{"compound": "beta-Si3N4", "space_group": "P63/m", "system": "Al on Si's site next to interstitial H", "method": "r²SCAN", "metastable ε(0/1−) − Ev [eV]": 4.03, "metastable ε(1−/2−) − Ev [eV]": 2.68}
{"compound": "ordered Hf0.5Zr0.5O2", "space_group": "No. 7", "system": "point defect W_Hf, ordered alloy structure", "method": "PBE0", "remark": "some electrons of W_Hf(-3) may be the host's own", "metastable ε(2−/3−) − Ev [eV]": 5.39}
{"compound": "bixbyite In2O3", "space_group": "Ia-3", "system": "C on O's site next to Mg on In's site", "method": "PBE0", "remark": "C_O–Mg_In(+5) may not be converged", "metastable ε(5+/4+) − Ev [eV]": 2.63}
{"compound": "β-Ga2O3", "space_group": "No. 12", "system": "O_i–F_O center", "method": "r²SCAN", "remark": "the host may rearrange around F_O–O_i(+1); F_O–O_i(0) has rearranged away from the named sites", "metastable ε(1+/0) − Ev [eV]": 1.36}
{"compound": "Si2N2O", "space_group": "No. 36", "system": "C_N–B_Si center", "method": "r²SCAN", "remark": "B_Si–C_N can rearrange into a lower defect", "metastable ε(1+/0) − Ev [eV]": 0.15}
{"compound": "θ-Al2O3", "space_group": "C2/m", "system": "Ga on Al's site next to Si on Al's site", "method": "r²SCAN", "metastable ε(1+/0) − Ev [eV]": 5.09, "metastable ε(0/1−) − Ev [eV]": 4.79}
{"compound": "HfO2", "space_group": "Pca21", "system": "Al on Hf's site next to La on Hf's site", "method": "r²SCAN", "remark": "the host may rearrange around Al_Hf–La_Hf(0)", "metastable ε(0/1−) − Ev [eV]": 0.85}
{"compound": "zinc-blende ZnSe", "system": "Cl_Se–Al_Zn center", "method": "HSE06", "remark": "the host may rearrange around Al_Zn–Cl_Se(0)", "metastable ε(1+/0) − Ev [eV]": 1.73, "metastable Ec − ε(1+/0) [eV]": 0.69}
{"compound": "4H-SiC", "system": "O_i–P_Si center", "method": "r²SCAN", "metastable ε(1+/0) − Ev [eV]": 2.47, "metastable ε(0/1−) − Ev [eV]": 1.15}
{"compound": "C-type Sc2O3", "system": "N_O–F_O center", "method": "HSE06", "remark": "the host may rearrange around F_O–N_O(+5)", "metastable ε(5+/4+) − Ev [eV]": 1.06, "metastable Ec − ε(5+/4+) [eV]": 4.63}
{"compound": "wurtzite AlN", "space_group": "P63mc", "system": "B on Al's site next to B on Al's site", "method": "HSE06", "metastable ε(0/1−) − Ev [eV]": 5.52, "metastable Ec − ε(0/1−) [eV]": 0.08}
{"compound": "anatase (TiO2)", "system": "V_Ti–Nb_Ti center", "method": "r²SCAN", "metastable ε(1−/2−) − Ev [eV]": 1.24, "metastable ε(2−/3−) − Ev [eV]": 0.37}
{"compound": "alpha-quartz SiO2", "space_group": "P3221", "system": "C on O's site next to N on O's site", "method": "HSE06", "remark": "C_O–N_O(-3) may not be converged", "metastable ε(2−/3−) − Ev [eV]": 6.22, "metastable Ec − ε(2−/3−) [eV]": 1.56}
{"compound": "hexagonal La2O3", "space_group": "No. 164", "system": "Zr_La–N_O center", "method": "HSE06", "metastable ε(4+/3+) − Ev [eV]": 1.57, "metastable Ec − ε(4+/3+) [eV]": 3.74, "metastable ε(3+/2+) − Ev [eV]": 2.09, "metastable Ec − ε(3+/2+) [eV]": 3.22, "metastable ε(2+/1+) − Ev [eV]": 2.22, "metastable Ec − ε(2+/1+) [eV]": 3.08}